Computed values

formula & symmetry & system & theory & remark & result \\
\hline
Nb3VO8 & Cm & - & r²SCAN+U & - & distance between the nearest niobium and oxygen atoms 1.78 angstrom; distance between the nearest vanadium and oxygen atoms 1.97 angstrom \\
Cd$_4$OS$_3$ & Pmn2$_1$, #31 & - & PBEsol+D3 & - & theoretical minimum direct band gap 0.694 eV \\
NaSi3BO8 & P-1 & at 300 K & r2SCAN & - & ω at 50% κ$_{ph}$ accumulation (100 nm grains) 79 cm-1; ω at 90% κ$_{ph}$ accumulation (100 nm grains) 435 cm-1 \\
Cu29O16 & R-3m & - & r2SCAN & the magnetic order is undecided & maximum atomic magnetic moment μ$_{max}$ 0.08 Bohr magnetons; J$_s$ 0.03 T; absolute DOS spin polarization at E$_F$ 36 %; magnetic energy difference ΔE = E$_{other}$ − E$_{FM}$ (lowest-energy other order) 0.0 meV per magnetic atom \\
Ag2Sc2GeO6 & C2/m & - & r²SCAN shifted to the HSE06 gap & - & refractive index in the long-wavelength limit 2.00; high-frequency dielectric constant 4.00; 589 nm refractive index 2.05; long-wavelength refractive-index anisotropy 0.077; birefringence Δn at 589 nm 0.085; Abbe number V$_d$ 27 \\
LuRh$_3$C & Pm$\bar{3}$m, #221 & hole transport & r²SCAN + spin-orbit coupling & The undoped crystal's own electrons and holes change the coefficient by 10 μV/K or more up to 10²⁰ per cm³ at 300 K, up to 10²¹ at 600 K and up to 10²¹ at 900 K, and the second set's often at heavier doping and lower temperature too. Those values, of which some even have their sign reversed, hang on the overlap, and on giving electrons and holes the same relaxation time. r2SCAN can close a real gap. HSE06 gives these bands no gap & S (900 K, doping 1e+18 cm⁻³) 14 uV/K; S (900 K, doping 1e+19 cm⁻³) 14 uV/K; S (900 K, doping 1e+20 cm⁻³) 20 uV/K; S (900 K, doping 1e+21 cm⁻³) 70 uV/K \\
tetragonal HgCdTe$_2$(001) [zincblende (100)] grown on tetragonal Ba$_2$ZnN$_2$(001) & - & - & r²SCAN+rVV10 & - & W$_{sep}$ 0.688 J/m2; shortest nearest-neighbor distance across the interface 2.01 angstrom; interface dipole (ID) 2.30 eV \\
Ba$_2$BiScO$_6$ & Fm$\bar{3}$m, #225 & - & r2SCAN & - & E_above_hull 0.0 meV atom⁻¹; cohesive energy per atom 5.42 eV/atom; density ρ 7.04 g/cm3; formation enthalpy with spin-orbit coupling -2.630 eV/atom \\